Simulation summary

| Crystal | Symmetry | Functional | Result |
|---|---|---|---|
| rhombohedral Ge3AsO4F3 | R3 | r2SCAN+rVV10 | volume of the unit cell (hexagonal axes, 33 atoms) 526.9 Å³ |
| tetragonal Ca2MnZn2As2O2 | I4/mmm | DFT-r2SCAN | volume of the unit cell (Z = 2) 295.6 Å³ |
| orthorhombic YLaSi2 | Pmc2_1 | DFT-r2SCAN | volume of the unit cell 191.2 Å³; number of atoms in the cell 8; volume per atom 23.90 Å³ |
| K2LiAlH6 | Fm-3m | DFT-r2SCAN | volume of the unit cell 470.1 Å³; number of formula units Z 4 |
| palladium | - | DFT-PBE | volume of the unit cell (4 atoms) 61.45 Å³; volume per atom 15.36 Å³ |
| Li2PbSe3 | Imm2 | B3LYP | volume of the unit cell (Z = 2) 333.4 Å³; volume per atom 27.78 Å³ |
| trigonal TaSiC2 | P3m1 | MACE-MPA-0 (machine-learned potential) | volume of the unit cell (4 atoms) 50.28 Å³ |
| tetragonal LiMnBi | P4/nmm | PET-OMat-S (machine-learned potential) | volume of the unit cell (6 atoms) 148.3 Å³ |
| orthorhombic CaAg | Cmcm | PBE+D3(BJ) | volume of the unit cell 208.1 Å³; number of atoms in the cell 8; volume per atom 26.01 Å³ |
| orthorhombic NaPbIF2 | Cmcm | DFT-r2SCAN | volume of the unit cell (20 atoms) 448.0 Å³; volume per atom 22.40 Å³ |
| rhombohedral nickel monoaluminide | R-3m | DFT-PBEsol | volume of the unit cell (hexagonal axes) 70.35 Å³; number of formula units Z 3; volume per atom 11.73 Å³ |
| triclinic Sb3AsN4O4 | P1 | DFT-PBEsol | volume of the unit cell (Z = 1) 224.6 Å³ |
| orthorhombic MgZnO2 | Cmmm | DFT-r2SCAN | volume of the unit cell 197.5 Å³; number of atoms in the cell 16; volume per atom 12.35 Å³ |
| trigonal Rb2AuAs | P3_121 | DFT-r2SCAN | volume of the unit cell (Z = 3) 433.0 Å³ |
| monoclinic PdSn7Si16O48 | P2 | DFT-r2SCAN | volume of the unit cell 865.4 Å³; number of formula units Z 1 |
| orthorhombic Sr2GeSe4 | Ama2 | DFT-r2SCAN | volume of the unit cell (28 atoms) 824.3 Å³; volume per atom 29.44 Å³ |
| orthorhombic Cu6AlSn | Pmm2 | DFT-PBEsol | volume of the unit cell (Z = 1) 103.2 Å³; volume per atom 12.89 Å³ |
| trigonal zinc sulfide | P3m1 | SevenNet-l3i5 (machine-learned potential) | volume of the unit cell 323.9 Å³; number of atoms in the cell 16 |
| tetragonal AgPdAuF6 | P4_2nm | DFT-r2SCAN | volume of the unit cell (Z = 2) 270.9 Å³ |
| δ-gallium selenide | P6_3mc | SevenNet-0+D3(BJ) (machine-learned potential) | volume of the unit cell (Z = 8) 396.7 Å³ |
| tetragonal SrRhAl4Si2 | P4/mmm | PET-OMAD-S (machine-learned potential) | volume of the unit cell (8 atoms) 145.2 Å³ |
| tetragonal Sr2Gd5Sb3Te4 | I4/mmm | DFT-r2SCAN | volume of the unit cell (Z = 2) 903.8 Å³ |
| InGa3Ge2S2 | Pc | DFT-r2SCAN | volume of the unit cell 374.2 Å³; number of formula units Z 2 |
| rhombohedral Hf2TaV3N6 | R32 | SevenNet-l3i5 (machine-learned potential) | volume of the unit cell (hexagonal axes, Z = 3) 365.7 Å³ |
| orthorhombic Mg2Pd5Cu | Pbam | DFT-r2SCAN | volume of the unit cell 236.0 Å³; number of atoms in the cell 16 |
| YB12 | Fm-3m | DFT-HSE06 | volume of the unit cell 416.1 Å³; number of atoms in the cell 52 |
| monoclinic silver indium tungstate | C2/c | DFT-r2SCAN | volume of the unit cell 599.5 Å³; number of formula units Z 4 |
| tetragonal RhIr2Al3 | P4/mmm | DFT-r2SCAN | volume of the unit cell 79.98 Å³; number of atoms in the cell 6 |
| PbSiAs2 | R3m | rev-vdW-DF2 | volume of the unit cell (hexagonal axes, Z = 3) 349.8 Å³; volume per atom 29.15 Å³ |
| triclinic CuC3H6S3I | P-1 | r2SCAN+rVV10 | volume of the unit cell 409.4 Å³; number of atoms in the cell 28 |
| rhombohedral InAl4AsSb4 | R3m | SevenNet-l3i5 (machine-learned potential) | volume of the unit cell (hexagonal axes, 30 atoms) 903.5 Å³; volume per atom 30.12 Å³ |
| Y2AgSi3 | Imm2 | DFT-r2SCAN | volume of the unit cell (12 atoms) 238.4 Å³; volume per atom 19.87 Å³ |